First-principles data

| crystal | space group | expt. | functional | refractive index in HSE06 | birefringence in HSE06 |
|---|---|---|---|---|---|
| BiB3O6 | P2/c | BiB3O6 (C2): refractive index = 1.917 (single crystal, at 1064 nm, greatest principal value, 298 K) | HSE06, on the structure from r²SCAN, of the electrons alone, at long wavelengths | 1.805 | 0.257 |